DFT results

According to GGA-PBEsol, Au6In5Bi [R32, No. 155] has a cell volume (hexagonal axes) of 807.2 Å³ and a number of atoms in the cell of 36.

According to r2SCAN+SOC, CsRb3Te2Cl8Br4 [P-4m2] has a cell volume of 591.6 Å³ and a number of formula units Z of 1.